DFT results

| Crystal | Space group | Method | Result | expt. |
|---|---|---|---|---|
| Li2ErSbS4 | P2/m, No. 10 | r2SCAN shifted to the HSE06 gap | long-wavelength refractive index 2.79; electronic part of the relative permittivity (εel) 7.77; refractive index at a wavelength of 589 nm 3.10; long-wavelength birefringence 0.199; optical anisotropy Δn (589 nm) 0.301; optical absorption edge at 1 μm⁻¹ (direct transitions only) 2.50 eV | - |
| Na9CeSi4S12 | C2, No. 5 | r2SCAN shifted to the HSE06 gap | long-wavelength refractive index 1.92; electronic part of the relative permittivity (εel) 3.68; refractive index at a wavelength of 589 nm 1.96; long-wavelength birefringence 0.073; optical anisotropy Δn (589 nm) 0.079; V-number 35 | - |
| Sc3NpS6 | P21/m, No. 11 | r2SCAN shifted to the HSE06 gap | long-wavelength refractive index 2.90; electronic part of the relative permittivity (εel) 8.40; refractive index at a wavelength of 589 nm 2.99; long-wavelength birefringence 0.347; optical anisotropy Δn (589 nm) 0.315; optical absorption edge at 1 μm⁻¹ (direct transitions only) 1.04 eV | - |
| Gd2Zr2O7 pyrochlore | - | r2SCAN shifted to the HSE06 gap | long-wavelength refractive index 2.05; electronic part of the relative permittivity (εel) 4.19; refractive index at a wavelength of 589 nm 2.08; V-number 39; optical absorption edge at 1 μm⁻¹ (direct transitions only) 5.26 eV; calculated absorption onset relative to the band gap 0.67 eV | - |
| Sr2ThS4 | Pbam, No. 55 | r2SCAN+rVV10 shifted to the HSE06 gap | long-wavelength refractive index 2.23; electronic part of the relative permittivity (εel) 4.99; refractive index at a wavelength of 589 nm 2.33; long-wavelength birefringence 0.034; optical anisotropy Δn (589 nm) 0.040; V-number 17 | - |
| PbHF3 | P21/m, No. 11 | r2SCAN shifted to the HSE06 gap + SOC | long-wavelength refractive index 1.76; electronic part of the relative permittivity (εel) 3.09; refractive index at a wavelength of 589 nm 1.79; long-wavelength birefringence 0.060; optical anisotropy Δn (589 nm) 0.063; V-number 37 | - |
| CuNiV4O12 | C2, No. 5 | r2SCAN+U shifted to the HSE06 gap | long-wavelength refractive index 2.05; electronic part of the relative permittivity (εel) 4.22; refractive index at a wavelength of 589 nm 2.11; long-wavelength birefringence 0.137; optical anisotropy Δn (589 nm) 0.149; V-number 25 | - |
| Cs3TlCe2S6 | C2/m, No. 12 | r2SCAN+rVV10 shifted to the HSE06 gap | long-wavelength refractive index 2.40; electronic part of the relative permittivity (εel) 5.77; refractive index at a wavelength of 589 nm 2.63; long-wavelength birefringence 0.344; optical anisotropy Δn (589 nm) 0.496; optical absorption edge at 1 μm⁻¹ (direct transitions only) 1.61 eV | - |
| Sr3CaTa2O9 | P21/c | r2SCAN shifted to the HSE06 gap | long-wavelength refractive index 1.96; electronic part of the relative permittivity (εel) 3.84; refractive index at a wavelength of 589 nm 2.00; long-wavelength birefringence 0.022; optical anisotropy Δn (589 nm) 0.024; V-number 38 | - |
| BiMg30CoO32 | P4/mmm, No. 123 | r2SCAN+U shifted to the HSE06 gap | long-wavelength refractive index 1.79; electronic part of the relative permittivity (εel) 3.20; refractive index at a wavelength of 589 nm 1.82; long-wavelength birefringence 0.002; optical anisotropy Δn (589 nm) 0.003; optical absorption edge at 1 μm⁻¹ (direct transitions only) 3.88 eV | - |
| CsPbScI6 | P312, No. 149 | r2SCAN+rVV10 shifted to the HSE06 gap | long-wavelength refractive index 2.03; electronic part of the relative permittivity (εel) 4.11; refractive index at a wavelength of 589 nm 2.14; long-wavelength birefringence 0.080; optical anisotropy Δn (589 nm) 0.119; V-number 11 | - |
| AuF3 | P6122 | r2SCAN+rVV10 shifted to the HSE06 gap | long-wavelength refractive index 1.85; electronic part of the relative permittivity (εel) 3.43; refractive index at a wavelength of 589 nm 1.92; long-wavelength birefringence 0.223; optical anisotropy Δn (589 nm) 0.263; V-number 15 | - |
| TlPmGeBr6 | P312, No. 149 | r2SCAN+rVV10 shifted to the HSE06 gap | long-wavelength refractive index 2.07; electronic part of the relative permittivity (εel) 4.29; refractive index at a wavelength of 589 nm 2.16; long-wavelength birefringence 0.033; optical anisotropy Δn (589 nm) 0.043; V-number 15 | - |
| CeCl6F2 | P-1, No. 2 | r2SCAN+rVV10 shifted to the HSE06 gap | long-wavelength refractive index 2.04; electronic part of the relative permittivity (εel) 4.16; refractive index at a wavelength of 589 nm 2.30; long-wavelength birefringence 0.688; optical anisotropy Δn (589 nm) 0.856; optical absorption edge at 1 μm⁻¹ (direct transitions only) 1.99 eV | - |
| MnNb3O6 | C2/m, No. 12 | r2SCAN+U shifted to the HSE06 gap | long-wavelength refractive index 3.89; electronic part of the relative permittivity (εel) 15.1; refractive index at a wavelength of 589 nm 2.55; long-wavelength birefringence 0.774; optical anisotropy Δn (589 nm) 0.658; optical absorption edge at 1 μm⁻¹ (direct transitions only) 0.74 eV | - |
| Na3CeNp2Te6 | C2/m, No. 12 | r2SCAN+rVV10 shifted to the HSE06 gap | long-wavelength refractive index 2.59; electronic part of the relative permittivity (εel) 6.70; refractive index at a wavelength of 589 nm 3.17; long-wavelength birefringence 0.311; optical anisotropy Δn (589 nm) 0.950; optical absorption edge at 1 μm⁻¹ (direct transitions only) 1.82 eV | - |
| Cs4SBrF | P21/m, No. 11 | r2SCAN+rVV10 shifted to the HSE06 gap | long-wavelength refractive index 1.74; electronic part of the relative permittivity (εel) 3.04; refractive index at a wavelength of 589 nm 1.81; long-wavelength birefringence 0.033; optical anisotropy Δn (589 nm) 0.050; optical absorption edge at 1 μm⁻¹ (direct transitions only) 2.90 eV | - |
| Zn(IO3)2 | P21, No. 4 | r2SCAN shifted to the HSE06 gap | long-wavelength refractive index 2.00; electronic part of the relative permittivity (εel) 3.98; refractive index at a wavelength of 589 nm 2.05; long-wavelength birefringence 0.188; optical anisotropy Δn (589 nm) 0.207; V-number 27 | - |
| Ca4YO(BO3)3 | Cm, No. 8 | r2SCAN shifted to the HSE06 gap | long-wavelength refractive index 1.71; electronic part of the relative permittivity (εel) 2.92; refractive index at a wavelength of 589 nm 1.73; long-wavelength birefringence 0.030; optical anisotropy Δn (589 nm) 0.031; V-number 59 | size of the birefringence = 0.041 (single crystal, at 1064 nm); Ca4YO(BO3)3 (Cm): refractive index = 1.7152 (single crystal, at 1061 nm, middle principal value, Nd-doped) |
| KZn4SbO7 | P63mc, No. 186 | r2SCAN shifted to the HSE06 gap | long-wavelength refractive index 1.90; electronic part of the relative permittivity (εel) 3.60; refractive index at a wavelength of 589 nm 1.96; long-wavelength birefringence 0.008; optical anisotropy Δn (589 nm) 0.010; V-number 15 | - |
| KNaAmF6 | P-1, No. 2 | r2SCAN shifted to the HSE06 gap | long-wavelength refractive index 1.56; electronic part of the relative permittivity (εel) 2.44; refractive index at a wavelength of 589 nm 1.58; long-wavelength birefringence 0.042; optical anisotropy Δn (589 nm) 0.048; V-number 28 | - |
| K2PbSnTe4 | I-42m, No. 121 | r2SCAN+rVV10 shifted to the HSE06 gap | long-wavelength refractive index 2.96; electronic part of the relative permittivity (εel) 8.75; refractive index at a wavelength of 589 nm 3.61; long-wavelength birefringence 0.496; optical anisotropy Δn (589 nm) 0.533; optical absorption edge at 1 μm⁻¹ (direct transitions only) 1.89 eV | - |
| Rb2PbP4O12 | I-4, No. 82 | r2SCAN shifted to the HSE06 gap | long-wavelength refractive index 1.62; electronic part of the relative permittivity (εel) 2.64; refractive index at a wavelength of 589 nm 1.64; long-wavelength birefringence 0.020; optical anisotropy Δn (589 nm) 0.022; V-number 56 | - |
| SbP3O9 | Cc | r2SCAN shifted to the HSE06 gap | long-wavelength refractive index 1.64; electronic part of the relative permittivity (εel) 2.70; refractive index at a wavelength of 589 nm 1.66; long-wavelength birefringence 0.037; optical anisotropy Δn (589 nm) 0.040; V-number 46 | - |